First-principles data

1. TaWCrN3 (P-6, hexagonal): GGA-PBEsol unit cell volume (Z = 1) 62.04 Å³
2. ZnRuF7 (P-3, trigonal): r2SCAN+rVV10 unit cell volume 674.5 Å³, number of atoms in the cell 54
3. Mg2Co (P6222, hexagonal): EAM (force field) (remark: doubtful: it relaxed to a cell whose proportions differ from the given one's by over 8%) unit cell volume 344.3 Å³, number of formula units Z 6, volume per atom 19.13 Å³
4. Zr4RhPd (I422): r²SCAN unit cell volume (Z = 2) 239.2 Å³
5. VRh4Ge2 (R-3m): r²SCAN unit cell volume (hexagonal axes) 307.2 Å³, number of atoms in the cell 21
6. Ti3Fe5RuSi3 (Imm2, orthorhombic): r²SCAN unit cell volume (24 atoms) 278.8 Å³
7. PtS2 (platinum(IV) sulfide) (P-3m1, trigonal): PET-MAD-S 1.6+D3(BJ) (machine-learned potential) (remark: doubtful: it relaxed to a cell whose proportions differ from the given one's by over 8%) unit cell volume 55.57 Å³, number of atoms in the cell 3
8. ZrSi3S8 (P21, monoclinic): r2SCAN+rVV10 unit cell volume 1688 Å³, number of atoms in the cell 72